WC gives the Rh-Sn compound Rh$_3$Sn (Pm$\bar{3}$m, cubic) a volume of the unit cell (Z = 1) of 60.41 Å³.
DFT-PBEsol predicts that Ni (Fm$\bar{3}$m, cubic) has a volume of the unit cell of 41.51 Å³ and a number of atoms in the cell of 4.
DFT (r2SCAN) gives calcium germanide (Ca$_9$Ge) (I4/mmm, tetragonal) a volume of the unit cell of 830.0 Å³ and a number of atoms in the cell of 20.
DFT (LDA) gives Nb3Mo3Ni2 (P4mm) a volume of the unit cell of 117.5 Å³ and a number of atoms in the cell of 8.
hybrid DFT (HSE06) gives barium scandium oxide (Ba$_3$Sc$_4$O$_9$) (P6$_3$/m, hexagonal) a volume of the unit cell of 930.6 Å³ and a number of atoms in the cell of 64.
EAM (force field) gives the Fe-Co-Pd compound Fe$_3$Co$_8$Pd (P2/m, monoclinic) a volume of the unit cell (12 atoms) of 139.8 Å³.
hybrid DFT (HSE06) predicts that Nb2VW (P4/mmm) has a volume of the unit cell (Z = 1) of 64.59 Å³.
r2SCAN+rVV10+SOC gives Cd2Zn3S3Se2 (R3m) a volume of the unit cell (hexagonal axes) of 680.3 Å³, a number of formula units Z of 3 and a volume per atom of 22.68 Å³.
DFT (r2SCAN) predicts that Pt₃ZnB (R3̄m) has a volume of the unit cell (hexagonal axes) of 427.5 Å³ and a number of formula units Z of 6.
r2SCAN+rVV10 predicts that PbSnI6 (P-3m1) has a volume of the unit cell (Z = 4) of 1464 Å³.
DFT-PBE predicts that mohite (Cu$_2$SnS$_3$) has a volume of the unit cell (24 atoms) of 494.9 Å³ and a volume per atom of 20.62 Å³.
PET-OMat-S (machine-learned potential) gives lutetium nitride (Lu$_2$N) (R$\bar{3}$m, rhombohedral) a volume of the unit cell (hexagonal axes, 9 atoms) of 170.9 Å³.
DFT (r2SCAN) predicts that Pb4ZnS5 (R-3m) has a volume of the unit cell (hexagonal axes) of 730.3 Å³, a number of atoms in the cell of 30 and a volume per atom of 24.34 Å³.
r2SCAN+rVV10 predicts that barium thorium silicide (Ba$_2$Th$_5$Si$_{12}$) (P6/mmm, hexagonal) has a volume of the unit cell (19 atoms) of 439.3 Å³ and a volume per atom of 23.12 Å³.
DFT (LDA) gives AgAlSe2 (P-4m2) a volume of the unit cell of 93.42 Å³, a number of atoms in the cell of 4 and a volume per atom of 23.35 Å³.
r2SCAN+U gives NiMo2O7 (C2) a volume of the unit cell (Z = 2) of 296.2 Å³.
r2SCAN+D4 gives ZrH$_2$B$_2$O$_4$ (P$\bar{4}$m2, tetragonal) a volume of the unit cell of 141.0 Å³ and a number of atoms in the cell of 9.
DFT-PBE predicts that B1 PbSe has a volume of the unit cell (8 atoms) of 242.2 Å³ and a volume per atom of 30.27 Å³.
r2SCANh gives magnesium mercury selenide (Mg$_{26}$HgSe$_{27}$) (Fm$\bar{3}$m, cubic) a volume of the unit cell of 4439 Å³ and a number of atoms in the cell of 216.
MACE-MPA-0 (machine-learned potential) predicts that GeSc$_2$Te$_4$ (I$\bar{4}$m2, tetragonal) has a volume of the unit cell of 414.7 Å³ and a number of formula units Z of 2.
DFT (r2SCAN) gives vanadium molybdenum rhenium nitride (V$_3$Mo$_2$Re$_4$N$_8$) (Pmn2$_1$, orthorhombic) a volume of the unit cell (Z = 2) of 349.9 Å³.
DFT (r2SCAN) predicts that the Ta-Pd compound TaPd (P4/nmm, tetragonal) has a volume of the unit cell of 65.56 Å³, a number of formula units Z of 2 and a volume per atom of 16.39 Å³.
hybrid DFT (HSE06) gives ScYAsSb (R3m) a volume of the unit cell (hexagonal axes, Z = 3) of 297.9 Å³ and a volume per atom of 24.83 Å³.
PET-OMat-S (machine-learned potential) gives magnesium palladium antimonide (Mg$_2$Pd$_3$Sb) (P$\bar{3}$m1, trigonal) a volume of the unit cell of 204.7 Å³, a number of atoms in the cell of 12 and a volume per atom of 17.06 Å³.
DFT (r2SCAN) gives magnesium molybdenum zinc boride (MgMoZnB$_2$) (P3m1, trigonal) a volume of the unit cell of 61.20 Å³, a number of atoms in the cell of 5 and a volume per atom of 12.24 Å³.
DFT (LDA) predicts that palladium tin antimonide (PdSnSb$_2$) (Cmmm, orthorhombic) has a volume of the unit cell of 191.3 Å³ and a number of atoms in the cell of 8.
PET-OMat-S+D3(BJ) (machine-learned potential) gives cesium lead bromide (Cs$_2$PbBr$_6$) (Fm$\bar{3}$m, cubic) a volume of the unit cell of 1327 Å³ and a number of formula units Z of 4.
r2SCAN+rVV10 predicts that cesium strontium zinc chloride (Cs$_2$SrZnCl$_6$) (Fm$\bar{3}$m, cubic) has a volume of the unit cell of 1172 Å³ and a number of formula units Z of 4.
DFT (r2SCAN) gives iron molybdenum oxide (FeMoO₄) (C2/m) a volume of the unit cell of 254.6 Å³ and a number of formula units Z of 4.
DFT-PBEsol predicts that indium gold oxide (InAuO) (Cmme, orthorhombic) has a volume of the unit cell (12 atoms) of 236.4 Å³ and a volume per atom of 19.70 Å³.
DFT (r2SCAN) predicts that Ba$_3$CaTeSe$_3$ (Amm2, orthorhombic) has a volume of the unit cell (16 atoms) of 572.3 Å³.
DFT (r2SCAN) gives the Ca-Pt-Ga compound CaPtGa (Pnma, orthorhombic) a volume of the unit cell (Z = 4) of 237.6 Å³ and a volume per atom of 19.80 Å³.